DFT results

LAK predicts that Rb2TeBr3ClI2 [Cm] (remark: doubtful: it includes the strain energy of another functional's geometry) has an energy of mixing ΔE_mix (reference states: Rb2TeBr4I2 and Rb2TeCl4I2, both in space group I4/m) of 2.111 meV per atom.